Within r2SCAN+rVV10, Ba2RhPdBi4 [Amm2] is found to have a Bi 6s PDOS per atom integrated over occupied states of 1.8, a centre of gravity of the occupied Bi 6s states with respect to the Fermi energy of -11.05 eV, a Bi 6p PDOS per atom integrated over occupied states of 3.7 and a centre of gravity of the occupied Bi 6p states with respect to the Fermi energy of -2.74 eV.
HgCrTeO6 [C2/c] was studied in r2SCAN meta-GGA, where its Te 5p PDOS per atom integrated over occupied states equals 1.2, its occupied Te 5p band centre relative to the VBM equals -6.13 eV, its O 2p PDOS per atom integrated over occupied states equals 4.9 and its occupied O 2p band centre relative to the VBM equals -3.46 eV.
CsAgSeBr6 [P312] was studied in r2SCAN+rVV10, where its Cs 5p PDOS per atom integrated over occupied states equals 6.0, its occupied Cs 5p band centre relative to the VBM equals -7.55 eV, its Ag 4d PDOS per atom integrated over occupied states equals 9.9, its occupied Ag 4d band centre relative to the VBM equals -1.94 eV, its Se 4p PDOS per atom integrated over occupied states equals 3.2 and its Br 4p PDOS per atom integrated over occupied states equals 5.4.
RbTlPuSe3 [P21/m] was studied in r2SCAN+rVV10, where its Rb 4p PDOS per atom integrated over occupied states equals 6.0, its occupied Rb 4p band centre relative to the VBM equals -10.78 eV, its Tl 6s PDOS per atom integrated over occupied states equals 1.8, its occupied Tl 6s band centre relative to the VBM equals -4.00 eV, its Tl 6p PDOS per atom integrated over occupied states equals 1.0 and its Pu 6d PDOS per atom integrated over occupied states equals 2.3.
Within r2SCAN meta-GGA, dichromium nitride [P2/c] is found to have a Cr 3d PDOS per atom integrated over occupied states of 4.7, a centre of gravity of the occupied Cr 3d states with respect to the Fermi energy of -2.42 eV, a N 2p PDOS per atom integrated over occupied states of 4.2 and a centre of gravity of the occupied N 2p states with respect to the Fermi energy of -5.60 eV.
Within r2SCAN+rVV10, CsUTaS6 [P312] is found to have a Cs 5p PDOS per atom integrated over occupied states of 6.0, an occupied Cs 5p band centre relative to the VBM of -7.34 eV, a U 6d PDOS per atom integrated over occupied states of 2.9, a U 5f PDOS per atom integrated over occupied states of 2.8, an occupied U 5f band centre relative to the VBM of -1.03 eV and a Ta 5d PDOS per atom integrated over occupied states of 3.5.
Within r2SCAN+U, Rb2InNp3O12 [C2/m] is found to have a Np 6d PDOS per atom integrated over occupied states of 1.7, an occupied Np 6d band centre relative to the VBM of -3.18 eV, a Np 5f PDOS per atom integrated over occupied states of 3.5, an occupied Np 5f band centre relative to the VBM of -1.58 eV, an O 2p PDOS per atom integrated over occupied states of 4.5 and an occupied O 2p band centre relative to the VBM of -2.10 eV.
Ba3CdTe2O9 [P-3m1] was studied in r2SCAN meta-GGA, where its Ba 5p PDOS per atom integrated over occupied states equals 5.9, its centre of gravity of the occupied Ba 5p states with respect to the Fermi energy equals -13.51 eV, its Cd 4d PDOS per atom integrated over occupied states equals 9.9, its centre of gravity of the occupied Cd 4d states with respect to the Fermi energy equals -9.12 eV, its Te 5s PDOS per atom integrated over occupied states equals 1.1 and its centre of gravity of the occupied Te 5s states with respect to the Fermi energy equals -10.11 eV.
Pt2CoGa [I4/mmm] was studied in r2SCAN meta-GGA, where its Ga 4p PDOS per atom integrated over occupied states equals 2.4 and its centre of gravity of the occupied Ga 4p states with respect to the Fermi energy equals -4.68 eV.
Within r2SCAN+rVV10, KSr2Cd2Sb3 [Pnma] is found to have a K 3p PDOS per atom integrated over occupied states of 6.0, an occupied K 3p band centre relative to the VBM of -14.91 eV, a Cd 4d PDOS per atom integrated over occupied states of 10, an occupied Cd 4d band centre relative to the VBM of -9.10 eV, a Sb 5s PDOS per atom integrated over occupied states of 1.8 and an occupied Sb 5s band centre relative to the VBM of -8.91 eV.
Ba4Bi2O9 [P-1] was studied in r2SCAN meta-GGA, where its O 2p PDOS per atom integrated over occupied states equals 5.2 and its occupied O 2p band centre relative to the VBM equals -1.36 eV.
Within r2SCAN meta-GGA, HfNi6Ga [P4/mmm] is found to have a Ga 4p PDOS per atom integrated over occupied states of 2.5 and a centre of gravity of the occupied Ga 4p states with respect to the Fermi energy of -4.34 eV.
K3IrCl6 [P21/c] was studied in r2SCAN+rVV10, where its K 3p PDOS per atom integrated over occupied states equals 6.0, its occupied K 3p band centre relative to the VBM equals -12.74 eV, its Ir 5d PDOS per atom integrated over occupied states equals 7.4, its occupied Ir 5d band centre relative to the VBM equals -2.04 eV, its Cl 3p PDOS per atom integrated over occupied states equals 5.5 and its occupied Cl 3p band centre relative to the VBM equals -2.93 eV.
Fe3Si2O8 [P21/c] was studied in r2SCAN+U, where its Fe 3d PDOS per atom integrated over occupied states equals 5.8, its occupied Fe 3d band centre relative to the VBM equals -5.70 eV, its Si 3p PDOS per atom integrated over occupied states equals 0.9, its occupied Si 3p band centre relative to the VBM equals -5.73 eV, its O 2p PDOS per atom integrated over occupied states equals 5.2 and its occupied O 2p band centre relative to the VBM equals -4.30 eV.
Ta6CrRu5 [Cmmm] was studied in r2SCAN meta-GGA, where its Ta 5d PDOS per atom integrated over occupied states equals 3.8, its centre of gravity of the occupied Ta 5d states with respect to the Fermi energy equals -3.62 eV, its Cr 3d PDOS per atom integrated over occupied states equals 5.3, its centre of gravity of the occupied Cr 3d states with respect to the Fermi energy equals -2.20 eV, its Ru 4d PDOS per atom integrated over occupied states equals 7.3 and its centre of gravity of the occupied Ru 4d states with respect to the Fermi energy equals -3.80 eV.
Within r2SCAN meta-GGA, Rb2NaInO3 [Cmme] is found to have an O 2p PDOS per atom integrated over occupied states of 5.2 and an occupied O 2p band centre relative to the VBM of -0.87 eV.
Within r2SCAN meta-GGA, PdPt3Ga4 [R3] is found to have a Pd 4d PDOS per atom integrated over occupied states of 9.3, a centre of gravity of the occupied Pd 4d states with respect to the Fermi energy of -3.49 eV, a Pt 5d PDOS per atom integrated over occupied states of 9.0, a centre of gravity of the occupied Pt 5d states with respect to the Fermi energy of -3.76 eV, a Ga 4s PDOS per atom integrated over occupied states of 1.1 and a centre of gravity of the occupied Ga 4s states with respect to the Fermi energy of -7.30 eV.
Within r2SCAN meta-GGA, SrSi2B2O8 [Pnma] is found to have a Si 3p PDOS per atom integrated over occupied states of 0.9, an occupied Si 3p band centre relative to the VBM of -4.88 eV, a B 2p PDOS per atom integrated over occupied states of 1.1, an occupied B 2p band centre relative to the VBM of -5.56 eV, an O 2p PDOS per atom integrated over occupied states of 5.1 and an occupied O 2p band centre relative to the VBM of -2.95 eV.
Within r2SCAN meta-GGA, MgRhIrZn [F-43m] is found to have a Rh 4d PDOS per atom integrated over occupied states of 8.7, a centre of gravity of the occupied Rh 4d states with respect to the Fermi energy of -1.86 eV, an Ir 5d PDOS per atom integrated over occupied states of 8.5, a centre of gravity of the occupied Ir 5d states with respect to the Fermi energy of -1.96 eV, a Zn 3d PDOS per atom integrated over occupied states of 10 and a centre of gravity of the occupied Zn 3d states with respect to the Fermi energy of -6.57 eV.
Within r2SCAN meta-GGA, Zr3Rh [I-42m] is found to have a Zr 4d PDOS per atom integrated over occupied states of 3.0, a centre of gravity of the occupied Zr 4d states with respect to the Fermi energy of -1.65 eV, a Rh 4d PDOS per atom integrated over occupied states of 8.3 and a centre of gravity of the occupied Rh 4d states with respect to the Fermi energy of -3.22 eV.
Within r2SCAN+rVV10, Sn4Bi2Sb [R-3m] is found to have a Bi 6p PDOS per atom integrated over occupied states of 3.2, a centre of gravity of the occupied Bi 6p states with respect to the Fermi energy of -2.70 eV, a Sb 5s PDOS per atom integrated over occupied states of 1.6, a centre of gravity of the occupied Sb 5s states with respect to the Fermi energy of -9.32 eV, a Sb 5p PDOS per atom integrated over occupied states of 3.4 and a centre of gravity of the occupied Sb 5p states with respect to the Fermi energy of -3.09 eV.
Co2AuSi4 [R-3m] was studied in r2SCAN meta-GGA, where its Co 3d PDOS per atom integrated over occupied states equals 8.1, its centre of gravity of the occupied Co 3d states with respect to the Fermi energy equals -2.21 eV, its Au 5d PDOS per atom integrated over occupied states equals 9.5, its centre of gravity of the occupied Au 5d states with respect to the Fermi energy equals -4.99 eV, its Si 3p PDOS per atom integrated over occupied states equals 2.8 and its centre of gravity of the occupied Si 3p states with respect to the Fermi energy equals -4.39 eV.
YPd4Au3O12 [Im-3] was studied in r2SCAN meta-GGA, where its Y 4d PDOS per atom integrated over occupied states equals 1.0, its centre of gravity of the occupied Y 4d states with respect to the Fermi energy equals -4.45 eV, its Pd 4d PDOS per atom integrated over occupied states equals 8.2, its centre of gravity of the occupied Pd 4d states with respect to the Fermi energy equals -3.81 eV, its Au 5d PDOS per atom integrated over occupied states equals 8.8 and its centre of gravity of the occupied Au 5d states with respect to the Fermi energy equals -4.77 eV.
AuGeF6 [P-1] was studied in r2SCAN+rVV10, where its Au 5d PDOS per atom integrated over occupied states equals 9.2, its occupied Au 5d band centre relative to the VBM equals -1.82 eV, its Ge 4s PDOS per atom integrated over occupied states equals 0.5, its occupied Ge 4s band centre relative to the VBM equals -8.60 eV, its Ge 4p PDOS per atom integrated over occupied states equals 0.7 and its occupied Ge 4p band centre relative to the VBM equals -5.68 eV.